Computed values

Task: estimate the r2SCAN+D3(BJ) result for cesium magnesium chloride (Cs$_2$MgCl$_4$) [I4/mmm, tetragonal].
Answer: cell volume V (Z = 2) 430.6 Å³ and volume per atom 30.76 Å³

Q: What does r²SCAN give for ordered chalcopyrite zinc tin phosphide?
A: The unit cell volume (16 atoms) is 361.6 Å³.

Task: estimate the r2SCAN+rVV10 result for BaAg$_2$SiTe$_3$Se [P1, triclinic].
Answer: volume of the unit cell 240.2 Å³, number of atoms in the cell 8 and volume per atom 30.02 Å³

Task: estimate the r²SCAN result for K2NiF4-type barium orthostannate.
Answer: cell volume (14 atoms) 230.6 Å³ and volume per atom 16.47 Å³

Q: What does HSE give for yttrium gallium germanide (Y$_5$Ga$_3$Ge) [Cm, monoclinic]?
A: The cell volume is 444.4 Å³ and the number of formula units Z is 2.

Q: What does GGA-PBEsol give for A15 V$_3$Sn [Pm$\bar{3}$n, cubic]?
A: The unit cell volume (8 atoms) is 117.6 Å³.

Task: estimate the DFT-LDA result for Ti2C [P42/mnm].
Answer: cell volume (6 atoms) 75.39 Å³

Task: estimate the r²SCAN result for SrCuSn4 [P21/m].
Answer: unit cell volume 314.6 Å³ and number of atoms in the cell 12

Q: What does HSE give for Hf$_3$PN [Cmcm, orthorhombic]?
A: The unit-cell volume (20 atoms) is 307.3 Å³.

Task: estimate the r²SCAN result for yttrium gallium garnet (Y$_3$Ga$_5$O$_{12}$).
Answer: volume of the unit cell 1853 Å³ and number of atoms in the cell 160

Q: What does r²SCAN give for Sr2Pd2Ag [P4/mbm]?
A: The volume of the unit cell (10 atoms) is 246.7 Å³ and the volume per atom is 24.67 Å³.

Q: What does r2SCAN+rVV10 give for cesium copper oxide (CsCuO) [Cmcm, orthorhombic]?
A: The cell volume is 302.2 Å³ and the number of formula units Z is 4.